Computed values

Compound  Symmetry  System  Method  Energy change on substituting a proton for a hole [eV]
PZT 75/25  I4mm, #107  H interstitial defect  derived from the study of a defect (r2SCAN, against HSE06's band edges), and from the study of self-trapping (r2SCAN, with the carrier's self-interaction removed)  -1.22